First-principles data

PBEsol predicts that In3As2Sb (space group P-3m1) has a cell volume (Z = 1) of 145.4 Å³ and a volume per atom of 24.24 Å³.
r2SCAN+rVV10 gives Ag2Ga2Te3Se (space group C2) a cell volume (16 atoms) of 458.4 Å³ and a volume per atom of 28.65 Å³.
HSE06 predicts that Sr3SnSeS3 (space group R3m) has a cell volume (hexagonal axes, 24 atoms) of 680.6 Å³.
LDA predicts that Ti2CO (space group R-3m) has a cell volume (hexagonal axes, 12 atoms) of 114.0 Å³.
r2SCANh gives CuNi3O6 (space group P-1) a cell volume of 102.0 Å³ and a number of atoms in the cell of 10.
PBEsol predicts that CoAg2Cu (space group R3m) has a cell volume (hexagonal axes, Z = 3) of 167.3 Å³.
rev-vdW-DF2 predicts that Mo2S2SeTe (space group P3m1) has a cell volume of 120.6 Å³ and a number of formula units Z of 1.
MACE-MPA-0 (machine-learned potential) gives TiWAl4 (space group Amm2) a cell volume of 183.1 Å³ and a number of formula units Z of 2.
PBE gives TiAl2 (space group Cmmm) a cell volume of 191.4 Å³, a number of formula units Z of 4 and a volume per atom of 15.95 Å³.
HSE12 gives LaVO3 (space group Imma) a cell volume (Z = 4) of 239.3 Å³.
LDA predicts that In2AlGaO6 (space group Cm) has a cell volume of 220.3 Å³, a number of atoms in the cell of 20 and a volume per atom of 11.02 Å³.
r2SCAN+rVV10 predicts that HgGeF5 (space group P-1) has a cell volume (14 atoms) of 203.3 Å³ and a volume per atom of 14.52 Å³.
PET-OMAD-S (machine-learned potential) predicts that InGaAsSb (space group Pm) has a cell volume of 227.3 Å³ and a number of formula units Z of 2.
vdW-DF3-opt2 gives cristobalite-type BPO4 (space group I-4) a cell volume of 124.9 Å³ and a number of formula units Z of 2.
r2SCAN gives LaBiO2S (space group P3m1) a cell volume (5 atoms) of 96.10 Å³ and a volume per atom of 19.22 Å³.
BEEF-vdW gives PbPd6Bi (space group P4/mmm) a cell volume (8 atoms) of 144.5 Å³ and a volume per atom of 18.06 Å³.
BEEF-vdW gives CuAgZnSiSe2Te2 (space group C2) a cell volume of 429.4 Å³, a number of formula units Z of 2 and a volume per atom of 26.84 Å³.
r2SCAN+rVV10 gives NiGeS (space group Pca21) a cell volume (12 atoms) of 175.7 Å³.
HSE06 predicts that rutile-type SiO2 has a cell volume of 46.50 Å³ and a number of atoms in the cell of 6.
PBEsol gives Ti3Mn (space group Immm) a cell volume of 117.5 Å³ and a number of atoms in the cell of 8.
HSE06 gives LiRhF4 (space group P21/c) a cell volume of 134.2 Å³ and a number of atoms in the cell of 12.
r2SCAN+rVV10 gives La2FeTe4 (space group Pbam) a cell volume (Z = 2) of 451.2 Å³ and a volume per atom of 32.23 Å³.
PBEsol gives CsKAcBiTe4 (space group P2/m) a cell volume of 327.6 Å³, a number of atoms in the cell of 8 and a volume per atom of 40.96 Å³.
r2SCAN gives Sr2La2MgIn3 (space group R3m) a cell volume (hexagonal axes) of 776.9 Å³ and a number of formula units Z of 3.